Crystal & Symmetry & Functional & Result \\
\hline
Zr$_5$ZnPb$_3$ & #193 & BEEF-vdW & unit cell volume 405.6 Å³; number of atoms in the cell 18 \\
Sc$_2$ZrNi$_3$Si$_3$ & #187 & r2SCAN meta-GGA & unit cell volume 396.4 Å³; number of formula units Z 3 \\
barium nickel tetrafluoride & #36 & PET-OMat-S (machine-learned potential) & volume of the unit cell (Z = 4) 367.8 Å³ \\
Rh & Fm-3m & DFT (PBEsol) & unit cell volume (4 atoms) 54.01 Å³ \\
BaAg$_2$SnTe$_3$Se & #1 & r2SCAN meta-GGA & volume of the conventional unit cell 265.2 Å³; number of atoms in the cell 8 \\
Cu$_4$HgTe$_4$ & #71 & r²SCAN+rVV10 & volume of the conventional unit cell 424.1 Å³; number of atoms in the cell 18; volume per atom 23.56 Å³ \\
Ca$_4$PBr$_5$ & #12 & HSE06 hybrid DFT & cell volume (20 atoms) 625.2 Å³; volume per atom 31.26 Å³ \\
PbCd$_4$S$_3$Se$_2$ & #12 & r2SCAN meta-GGA & unit-cell volume 451.0 Å³; number of atoms in the cell 20; volume per atom 22.55 Å³ \\